Computed values

1. monoclinic ordered Sc0.25Al0.25Ga0.5N in Pm: PET-OMat-S (machine-learned potential) cell volume V 97.36 Å³, number of atoms in the cell 8
2. CaO2 in C2/c: r2SCAN cell volume V 149.0 Å³, number of formula units Z 4
3. In2V2O7 in C2/m: r2SCAN+U+rVV10 cell volume V 291.1 Å³, number of atoms in the cell 22
4. cubic Co in Fm-3m: PBEsol cell volume V (4 atoms) 41.79 Å³
5. hexagonal GaTi4C2 in P6_3/mmc: r2SCAN+rVV10 cell volume V 186.6 Å³, number of formula units Z 2
6. trigonal Ti2VSiC4 in P3m1: HSE12s cell volume V 93.70 Å³, number of formula units Z 1
7. orthorhombic BF6P in P2_12_12_1: r2SCAN+rVV10 cell volume V (32 atoms) 475.2 Å³, volume per atom 14.85 Å³
8. monoclinic SrZrAs2O8 in C2/m: r2SCANh cell volume V (24 atoms) 357.8 Å³
9. monoclinic GeSi3O8 in C2: PBEsol cell volume V 349.0 Å³, number of formula units Z 2, volume per atom 14.54 Å³
10. cubic K2SiF6: r2SCAN cell volume V 518.8 Å³, number of atoms in the cell 36
11. rhombohedral Co8FeHf3 in R-3m: r2SCAN cell volume V (hexagonal axes, 36 atoms) 474.1 Å³
12. orthorhombic WMoNb2S8 in Pmm2: r2SCAN+D3(BJ) cell volume V 224.5 Å³, number of formula units Z 1
13. cubic TiMnF6 in Fm-3m: PBEsol cell volume V (Z = 4) 493.7 Å³
14. cubic NiVSi in F-43m: PBE cell volume V 165.4 Å³, number of formula units Z 4
15. hexagonal Ru5Ti in P-62m: r2SCAN cell volume V (6 atoms) 83.02 Å³, volume per atom 13.84 Å³
16. CaCrF6 in R-3: LDA cell volume V (hexagonal axes, Z = 3) 292.2 Å³
17. hexagonal AuYO2 in P6_3/mmc: PBEsol cell volume V 129.3 Å³, number of atoms in the cell 8
18. Bi2OS2 in Cmc21: r2SCAN cell volume V (Z = 4) 454.3 Å³, volume per atom 22.72 Å³
19. K4SnO4 in P-1: r2SCAN cell volume V 360.2 Å³, number of formula units Z 2
20. MgAg2 in Immm: PBEsol cell volume V (Z = 2) 103.4 Å³
21. rhombohedral MnY7Br12 in R-3: r2SCAN+rVV10 cell volume V (hexagonal axes, Z = 3) 1841 Å³, volume per atom 30.69 Å³
22. post-perovskite PtCaO3: revTPSS cell volume V (Z = 4) 229.4 Å³
23. monoclinic SiO2 in Cc: PBEsol cell volume V 372.2 Å³, number of formula units Z 8, volume per atom 15.51 Å³
24. tetragonal CoLiGe in P4/nmm: r2SCAN cell volume V (Z = 2) 87.66 Å³
25. half-Heusler BiPtPr: r2SCAN cell volume V 324.7 Å³, number of formula units Z 4
26. InGaSTe in P-3m1: PBEsol+D3 cell volume V 213.1 Å³, number of formula units Z 2, volume per atom 26.64 Å³
27. orthorhombic BeZnSe2 in Pna2_1: HSE06 cell volume V 317.6 Å³, number of atoms in the cell 16
28. CaPd2As3P in Imm2: PBEsol cell volume V 298.8 Å³, number of atoms in the cell 14
29. Mg2NiCu in Fm-3m: revTPSS cell volume V 229.1 Å³, number of formula units Z 4, volume per atom 14.32 Å³
30. monoclinic Sn8FeHg7Ag16Se32 in Cm: r2SCAN+rVV10 cell volume V (Z = 2) 3503 Å³
31. rhombohedral ordered Al0.5In0.5S in R3m: r2SCAN cell volume V (hexagonal axes) 241.6 Å³, number of atoms in the cell 12
32. cubic Ir2FeTi in Fm-3m: r2SCAN cell volume V (Z = 4) 225.9 Å³